Simulation summary

crystal, space group, theory, remark, result
Mo2W2TiC5, "P3m1, No. 156", LDA, -, net moment 0.00 μB/formula unit
VWS2Te2, "P3m1, No. 156", PBE+D3(BJ), another spin order may be lower, total magnetic moment per formula unit 0.72 μB
CuFe2Zr, "R3m, No. 160", r²SCAN, -, total magnetic moment 0.3 μB per formula unit
Li3FeO4, P2/c, r²SCANh, -, total magnetization per formula unit 0.00 μ_B
AgVP2Se6, P1, r²SCAN+rVV10, -, total spin moment 2.0 μB per formula unit
RbAgO4H4, "C2/m, No. 12", r²SCAN+rVV10, -, magnetic moment 0.00 μB/formula unit
Sc3TiC2, Pmma, r²SCAN, -, magnetic moment per formula unit 0.00 μB
Y3Sb2Se, Immm, r²SCAN, -, total spin moment per formula unit 0.00 μB